DFT results

When Sm<sub>2</sub>SiO<sub>4</sub>Se [Pbcm] is calculated with r²SCAN, the largest phonon frequency in the Brillouin zone is 994 1/cm, the maximum ω<sub>LO</sub>(Γ) is 986 1/cm, the centroid of the phonon DOS is 365 1/cm, the Debye temperature θ<sub>D</sub> from the average phonon frequency is 700 K, the largest frequency gap in the phonon band structure is 242 1/cm and the ZPVE is 67.8 meV per atom.